Q: What does r²SCAN+rVV10 give for chalcopyrite Ga₂SbAs?
A: The conventional cell volume is 405.1 Å³, the number of formula units Z is 4 and the volume per atom is 25.32 Å³.

Task: estimate the PET-OMat-S (machine-learned potential) result for the Sc-Ta-Fe compound ScTa₄Fe₅ [P4/mmm].
Answer: conventional cell volume (10 atoms) 145.2 Å³

Task: estimate the r²SCAN+rVV10 result for Li3SrNiBi5 [P4/nmm].
Answer: conventional cell volume 518.6 Å³ and number of atoms in the cell 20

Task: estimate the r2SCAN result for BeB₂Se₄ [Pc].
Answer: conventional cell volume (14 atoms) 240.8 Å³ and volume per atom 17.20 Å³

Q: What does PET-OMAD-S (machine-learned potential) give for the Au-In compound Au₂In₃ [P6₃/mmc]?
A: The conventional cell volume is 228.4 Å³, the number of atoms in the cell is 10 and the volume per atom is 22.84 Å³.

Q: What does PET-OMat-S (machine-learned potential) give for zirconium vanadium molybdenum nitride (Zr₂VMo₃N₆) [P312]?
A: The conventional cell volume (Z = 1) is 127.4 Å³ and the volume per atom is 10.61 Å³.

Task: estimate the MACE-MPA-0 (machine-learned potential) result for aluminum indium nitride (AlInN₂) [R3m].
Answer: conventional cell volume (hexagonal axes) 157.0 Å³ and number of formula units Z 3

Task: estimate the PBE result for ordered PbS₀.₅Se₀.₅ [P3m1].
Answer: conventional cell volume 118.4 Å³ and number of atoms in the cell 4